Computed values

At the r²SCAN+U level, Rb2UIBr5 [Cm] shows an electric field gradient V_zz at I of 11.2 ×10²¹ V/m², an asymmetry parameter of the electric field gradient at I of 0.20, an absolute value of eQV_zz/h at the iodine nucleus of 187 MHz and a highest NQR transition frequency for I of 55.6 MHz.